Simulation summary

MoTe2, doped with 10^18.5 cm⁻³ Nb, grown at 650 °C with anion share 0.3; VASP (PBEsol); log₁₀ of the hole density in cm⁻³: 18.37; supersaturation of the dopant: -0.791 eV